First-principles data

DFT-r2SCAN run on Hf4PdC2 (space group Cmcm) finished: cell volume (28 atoms) = 441.6 Å³
PET-OMat-S (machine-learned potential) run on YPtCd intermetallic (space group I4mm) finished: conventional cell volume = 128.9 Å³, number of formula units Z = 2